{"formula": "Bi12In3CrO28", "sg": "P1", "xc": "r²SCAN", "unit-cell volume [Å³]": 651.2, "number of atoms in the cell": 44}